Simulation summary

Formula, Functional, Remark, Calculated pressure [GPa]
amorphous Si67N33 at 2.327 g/cm³, r2SCAN+rVV10, a learned potential made the glass, -5.8